Calculated properties

* PbSiGe₆ in I-4: LDA bulk elastic modulus 67 GPa
* YSc₃Se₆ in P2₁/m: r2SCAN bulk elastic modulus 60 GPa
* zinc-blende aluminum phosphide: r2SCAN+rVV10 bulk elastic modulus 92 GPa; vs experimental value: bulk modulus 95 GPa
* TiCuGeSi in P4/nmm: r2SCAN bulk elastic modulus 135 GPa
* KTiTaO₅ in Pnma: r2SCAN bulk elastic modulus 72 GPa
* MgZrPt2 in Fm-3m: r2SCAN bulk elastic modulus 162 GPa
* La₃S₄ in I-43d: BEEF-vdW bulk elastic modulus 70 GPa; vs experimental value: bulk modulus 74 GPa
* Ti₂PdSi₂ in P4/mbm: r2SCAN bulk elastic modulus 168 GPa